DFT results

HSE06 predicts that a C_{O} center in a-O0.6667Hf0.1667Si0.1667 (remark: this method missed its lab check; a learned potential made the glass) has a SD of vertical charge transition level from E_VBM across defect sites (q: -2 → -1) of 0.58 eV.